| Compound | Space group | Method | Remark | Result |
|---|---|---|---|---|
| AuCuIn2Te4 | Fmm2 | PET-OMAD-S+D3(BJ) (machine-learned potential) | - | unit cell volume (Z = 4) 962.7 Å³ |
| Cr3Ga | Fm-3m | r2SCAN | - | unit cell volume (Z = 4) 217.0 Å³; volume per atom 13.56 Å³ |
| NbP (niobium phosphide) | Fm-3m | SCAN | - | unit cell volume (8 atoms) 130.8 Å³ |
| NbAs (niobium arsenide) | I41md | r2SCAN | - | unit cell volume (8 atoms) 141.9 Å³ |
| LaPdAuAg | R3m | r²SCAN+SOC | - | unit cell volume (hexagonal axes) 267.0 Å³; number of formula units Z 3; volume per atom 22.25 Å³ |
| Sc2Ir3Sn3 | P63/mcm | PBE | - | unit cell volume 315.5 Å³; number of formula units Z 2 |
| AgGaSe2 (silver gallium selenide) | P42/m | LDA | - | unit cell volume (Z = 2) 217.0 Å³ |
| Pt3NiSi4 | Pmc21 | PBE | - | unit cell volume 233.7 Å³; number of atoms in the cell 16 |
| orthorhombic calcium zirconate | - | revPBE | - | unit cell volume 268.0 Å³; number of formula units Z 4 |
| Hf3SnN2 | P-6m2 | r2SCAN | - | unit cell volume 89.10 Å³; number of atoms in the cell 6 |
| RuTi4Al5 | P4/mmm | HSE06 | - | unit cell volume (10 atoms) 156.1 Å³ |
| Bi2O3 | Fd-3m | MACE-MPA-0+D3(BJ) (machine-learned potential) | - | unit cell volume (Z = 16) 1416 Å³; volume per atom 17.70 Å³ |
| SrLu2Al2O7 | I4/mmm | r2SCAN | - | unit cell volume (24 atoms) 259.9 Å³ |
| KFeHf2O6 | Amm2 | MACE-MPA-0 (machine-learned potential) | not the ground state | unit cell volume (Z = 2) 282.0 Å³ |
| MoPt3 | P63/mmc | PBEsol | - | unit cell volume 120.0 Å³; number of formula units Z 2; volume per atom 15.00 Å³ |
| V5Si3 | I4/mcm | PBE+D3 | - | unit cell volume 401.0 Å³; number of formula units Z 4 |